Computed values

amorphous Ge75Nb18Bi7 oxide was studied in r2SCAN+rVV10 (remark: a learned potential made the glass; the cells have voids), where its vibrational entropy S_vib at 300 K equals 2.42 k_B per atom and its zero-point vibrational energy equals 76.3 meV per atom.
tetragonal Ti2AgGa [P4/mmm] was studied in r²SCAN, where its energy above the convex hull equals 103 meV per atom, its cohesive energy equals 4.01 eV atom⁻¹, its density of states at the Fermi energy equals 0.66 per eV per atom, its unrenormalised electronic heat capacity coefficient equals 6.24 mJ/(mol K²) and its ρ_calc equals 6.97 g/cm3.
Within r2SCAN+rVV10, orthorhombic La2MgS4 [Pnma] is found to have a heat capacity at constant volume (50 K) of 46.9 J/(mol K), a heat capacity at constant volume (100 K) of 100.8 J/(mol K), a heat capacity at constant volume (200 K) of 147.0 J/(mol K), a heat capacity at constant volume (298 K) of 161.0 J/(mol K), a heat capacity at constant volume (600 K) of 170.8 J/(mol K) and a heat capacity at constant volume (1000 K) of 173.6 J/(mol K).
tetragonal ZrCoGa5 [P4/mmm] was studied in r²SCAN, where its energy above the convex hull equals 0.0 meV per atom, its cohesive energy equals 3.93 eV atom⁻¹, its density of states at the Fermi energy equals 0.32 per eV per atom, its unrenormalised electronic heat capacity coefficient equals 5.25 mJ/(mol K²) and its ρ_calc equals 7.48 g/cm3.
Within r²SCAN, orthorhombic ZrCoP [Pnma] is found to have a heat capacity at constant volume (50 K) of 8.7 J/(mol K), a heat capacity at constant volume (100 K) of 32.4 J/(mol K), a heat capacity at constant volume (200 K) of 57.3 J/(mol K), a heat capacity at constant volume (298 K) of 66.0 J/(mol K), a heat capacity at constant volume (600 K) of 72.3 J/(mol K) and a heat capacity at constant volume (1000 K) of 73.8 J/(mol K).
Within r²SCAN, Li3AuHg2In3 [P-62m] is found to have an energy above the convex hull of 0.0 meV per atom, a cohesive energy of 2.17 eV atom⁻¹, a density of states at the Fermi energy of 0.37 per eV per atom, an unrenormalised electronic heat capacity coefficient of 7.92 mJ/(mol K²), a ρ_calc of 8.77 g/cm3 and an E_form (SOC) of -0.392 eV atom⁻¹.
tetragonal TiNi9Sn2 [P4/mmm] was studied in r²SCAN, where its energy above the convex hull equals 4 meV per atom, its cohesive energy equals 4.66 eV atom⁻¹, its density of states at the Fermi energy equals 0.39 per eV per atom, its unrenormalised electronic heat capacity coefficient equals 11.2 mJ/(mol K²), its ρ_calc equals 9.27 g/cm3 and its E_form (SOC) equals -0.241 eV atom⁻¹.
trigonal PbNiPuO6 [P-31c] was studied in r2SCAN+U, where its energy above the convex hull equals 91 meV per atom, its density of states at the Fermi energy equals 0.21 per eV per atom, its unrenormalised electronic heat capacity coefficient equals 4.59 mJ/(mol K²), its ρ_calc equals 8.45 g/cm3 and its E_form (SOC) equals -1.810 eV atom⁻¹.
Within r²SCAN, NbWSi [Pnma] is found to have an energy above the convex hull of 26 meV per atom, a cohesive energy of 6.79 eV atom⁻¹, a density of states at the Fermi energy of 0.56 per eV per atom, an unrenormalised electronic heat capacity coefficient of 3.96 mJ/(mol K²), a ρ_calc of 10.86 g/cm3 and an E_form (SOC) of -0.429 eV atom⁻¹.
cubic TmIn3 [Pm-3m] was studied in r²SCAN, where its energy above the convex hull equals 0.0 meV per atom, its density of states at the Fermi energy equals 0.48 per eV per atom, its unrenormalised electronic heat capacity coefficient equals 4.52 mJ/(mol K²) and its ρ_calc equals 8.91 g/cm3.
Sr2Zn4SnGe3 [P-4m2] was studied in r²SCAN, where its energy above the convex hull equals 4 meV per atom, its cohesive energy equals 2.85 eV atom⁻¹, its density of states at the Fermi energy equals 0.16 per eV per atom, its unrenormalised electronic heat capacity coefficient equals 3.8 mJ/(mol K²), its ρ_calc equals 6.07 g/cm3 and its E_form (SOC) equals -0.413 eV atom⁻¹.
trigonal VWSiC3 [P3m1] was studied in PBEsol+DMFT, where its Sommerfeld coefficient equals 6.942 mJ/(mol K²).
Within r²SCAN, hexagonal Y4SnGeN2 [P-6m2] is found to have an energy above the convex hull of 144 meV per atom, a cohesive energy of 5.44 eV atom⁻¹, a density of states at the Fermi energy of 0.27 per eV per atom, an unrenormalised electronic heat capacity coefficient of 4.96 mJ/(mol K²), a ρ_calc of 5.96 g/cm3 and an E_form (SOC) of -1.294 eV atom⁻¹.
orthorhombic CaAuAl2 [Cmcm] was studied in r²SCAN, where its energy above the convex hull equals 0.0 meV per atom, its cohesive energy equals 3.79 eV atom⁻¹, its density of states at the Fermi energy equals 0.30 per eV per atom, its unrenormalised electronic heat capacity coefficient equals 2.84 mJ/(mol K²), its ρ_calc equals 6.01 g/cm3 and its E_form (SOC) equals -0.646 eV atom⁻¹.
Within PBEsol+DMFT, Zr2TiCu [P4/mmm] is found to have a Sommerfeld coefficient of 7.724 mJ/(mol K²).
Sc2Zr4In3C3 [C2/c] was studied in r²SCAN, where its energy above the convex hull equals 48 meV per atom, its cohesive energy equals 5.85 eV atom⁻¹, its density of states at the Fermi energy equals 0.46 per eV per atom, its unrenormalised electronic heat capacity coefficient equals 13.0 mJ/(mol K²) and its ρ_calc equals 6.27 g/cm3.
tetragonal Y2MgCu4Ga3 [P-4m2] was studied in r²SCAN, where its energy above the convex hull equals 50 meV per atom, its cohesive energy equals 3.81 eV atom⁻¹, its density of states at the Fermi energy equals 0.55 per eV per atom, its unrenormalised electronic heat capacity coefficient equals 13.1 mJ/(mol K²) and its ρ_calc equals 6.35 g/cm3.
orthorhombic Rb2Au3Tl [Pmma] was studied in r²SCAN, where its energy above the convex hull equals 0.0 meV per atom, its cohesive energy equals 2.64 eV atom⁻¹, its density of states at the Fermi energy equals 0.09 per eV per atom, its unrenormalised electronic heat capacity coefficient equals 1.32 mJ/(mol K²), its ρ_calc equals 9.00 g/cm3 and its E_form (SOC) equals -0.320 eV atom⁻¹.
Within PBEsol+DMFT, rhombohedral Y2IrNi3 [R-3m] is found to have a Sommerfeld coefficient of 21.462 mJ/(mol K²).
Within self-consistent phonons (a learned potential corrected by r2SCAN+U, on DFT's structure as the potential relaxed it when warm), tetragonal ordered W0.5Mo0.5O3 [P4/nmm] (temperature: 600) is found to have a static ω_min in the supercell (SCPH, 600 K, r2SCAN+U-corrected MLIP) of -23 1/cm, a SCPH static frequency of the lowest cell-doubling mode at 600 K with a machine-learned potential corrected to r2SCAN+U of -23 1/cm, a SCPH-renormalized static frequency of the softest optical phonon at q = 0 and T = 600 K in an ML potential corrected to r2SCAN+U of -21 1/cm, an anharmonicity score at 600 K from SCPH using a potential corrected to the r2SCAN+U level of 0.43, a F_vib at 600 K (SCPH, r2SCAN+U-corrected MLIP) of -43.0 meV per atom and a phonon entropy Sph(600 K) within SCPH (MLFF corrected to r2SCAN+U) of 134.0 J/(mol K).
Within r²SCAN, orthorhombic YGe3 [Cmcm] is found to have a vibrational entropy S_vib at T = 50 K of 15.2 J/(mol K), a vibrational entropy S_vib at T = 100 K of 52.0 J/(mol K), a vibrational entropy S_vib at T = 200 K of 109.2 J/(mol K), a vibrational entropy S_vib at T = 298 K of 146.4 J/(mol K), a vibrational entropy S_vib at T = 600 K of 214.4 J/(mol K) and a vibrational entropy S_vib at T = 1000 K of 265.2 J/(mol K).
Within r²SCAN, tetragonal HfTa2Si2 [P4/mbm] is found to have an energy above the convex hull of 65 meV per atom, a cohesive energy of 7.02 eV atom⁻¹, a density of states at the Fermi energy of 0.21 per eV per atom, an unrenormalised electronic heat capacity coefficient of 2.50 mJ/(mol K²), a ρ_calc of 12.22 g/cm3 and an E_form (SOC) of -0.704 eV atom⁻¹.
NiIr3Zn4 [I4/mmm] was studied in r²SCAN, where its energy above the convex hull equals 38 meV per atom, its cohesive energy equals 4.20 eV atom⁻¹, its density of states at the Fermi energy equals 0.47 per eV per atom, its unrenormalised electronic heat capacity coefficient equals 8.88 mJ/(mol K²), its ρ_calc equals 14.18 g/cm3 and its E_form (SOC) equals -0.197 eV atom⁻¹.
Within r²SCAN, LaCe2Ge [P21/m] is found to have an energy above the convex hull of 25 meV per atom, a cohesive energy of 4.48 eV atom⁻¹, a density of states at the Fermi energy of 1.21 per eV per atom, an unrenormalised electronic heat capacity coefficient of 11.40 mJ/(mol K²) and a ρ_calc of 7.45 g/cm3.